SrBi2SnS6 (R3, No. 146); r2SCAN+rVV10; energy above hull 90 meV/atom; cohesive energy 3.70 eV/atom; density 5.13 g/cm³; formation energy with spin-orbit coupling -0.737 eV/atom
Sc4CP2 (Pbam, No. 55); DFT-r2SCAN; volume 17.9 Å³/atom
ZrAuGe (Pnma, No. 62); DFT-r2SCAN; formation energy -0.61 eV/atom
InGa2P3 (Cmc2_1, No. 36), ε_biax = +2.4% in the (100) plane; DFT-PBEsol (remark: without LO-TO splitting); highest zone-center phonon frequency 357 cm-1
LaBiSb2 (P4/mmm); r2SCAN+rVV10; mean interband ε2 from 800 to 2500 nm 36
PdNi5(11-20) surface (P-6m2, No. 187), film 3.8 angstroms in thickness; vdW-DF-C09; net magnetic moment 0.67 μB/atom
Rb2CuCl4 (Cmce); revTPSS; formation energy -1.38 eV/atom
L21 ScCu2Ga(110) surface, terminated by ScCu2Ga over ScCu2Ga; DFT-r2SCAN; tensile surface stress averaged over directions 2.3 N/m